{"formula": "D019 InTi3", "case": "wavelength: 532, thickness: 10", "xc": "PBEsol, for the best-conducting or the mean polarisation", "remark": "above a zero of ε1 at 0.57 eV that is too damped to count", "energy of the first plasmon for the polarisation of highest conductivity or averaged over polarisations [eV]": 13.76}
{"formula": "Ca3O8Sc4", "sg": "C2/m, no. 12", "xc": "r2SCAN, for the best-conducting or the mean polarisation", "energy of the first plasmon for the polarisation of highest conductivity or averaged over polarisations [eV]": 2.14}
{"formula": "Sc4ZrN4", "sg": "I4/m", "xc": "r2SCAN, for the best-conducting or the mean polarisation", "remark": "above a zero of ε1 at 2.09 eV that is too damped to count", "energy of the first plasmon for the polarisation of highest conductivity or averaged over polarisations [eV]": 13.89}